Calculated properties

According to MACE-MPA-0 (machine-learned potential), Bi₂TeO₆ (Cmce) has a cell volume (Z = 4) of 509.7 Å³.
According to r2SCAN+SOC, Nb₅Mo₃ (P4/mmm) has a unit cell volume of 136.1 Å³ and a number of formula units Z of 1.
According to optB88-vdW, MgZn₂In₂O₆ (R3m) has a unit-cell volume (hexagonal axes) of 437.2 Å³ and a number of formula units Z of 3.
According to SevenNet-l3i5 (machine-learned potential), TbTe (P6̄m2) has a unit cell volume (Z = 1) of 59.79 Å³.